Crystal, Space group, Method, Result
Ag5AuZn2, Pbam, r²SCAN, unscreened intraband plasma energy 7.15 eV; unscreened plasma energy (minimum over polarisation directions) 6.97 eV; quasi-static Q_LSPR (−ε_1/ε_2) at 633 nm 3.9; fraction of incident sunlight absorbed by an opaque specimen 15 %; visible light transmittance of a 10 nm film 44 %; width of the energy range where the principal components of Re ε differ in sign 0.00 eV
LaAgSn, P63/mmc, r²SCAN, unscreened intraband plasma energy 2.02 eV; unscreened plasma energy (minimum over polarisation directions) 1.35 eV; ħω of the lowest plasmon 11.88 eV; fraction of incident sunlight absorbed by an opaque specimen 50 %; visible light transmittance of a 10 nm film 31 %; width of the energy range where the principal components of Re ε differ in sign 0.00 eV